## amorphous (SnO2)0.629(Ga2O3)0.143(SiO2)0.229
r2SCAN+rVV10 results
remark: a learned potential made the glass; this method failed its lab check; its conductivities tend to be low
vibrational thermal conductivity at 600 K in the Allen–Feldman model: 0.868 W m-1 K-1

## amorphous (Ta2O5)0.63(La2O3)0.37
r2SCAN+rVV10 results
remark: a learned potential made the glass; this method failed its lab check; its conductivities tend to be low
vibrational thermal conductivity at 100 K in the Allen–Feldman model: 0.363 W m-1 K-1
vibrational thermal conductivity at 150 K in the Allen–Feldman model: 0.482 W m-1 K-1
vibrational thermal conductivity at 200 K in the Allen–Feldman model: 0.567 W m-1 K-1
vibrational thermal conductivity at 250 K in the Allen–Feldman model: 0.628 W m-1 K-1
vibrational thermal conductivity at 400 K in the Allen–Feldman model: 0.726 W m-1 K-1
vibrational thermal conductivity at 500 K in the Allen–Feldman model: 0.757 W m-1 K-1